Calculations on SrWN3 in P1 with DFT-PBEsol yield a total spin moment of 0.00 μB/formula unit.

With r2SCAN+rVV10, we obtain for Ac2MgSb4 in Pm a total spin moment of 0.00 μB/formula unit.

Calculations on ZrRu2 in P63/mmc with DFT-r2SCAN yield a total spin moment of 0.00 μB/formula unit.

With r2SCAN+U, we obtain for iron(III) fluoride in P-62c a total spin moment of 0.00 μB/formula unit.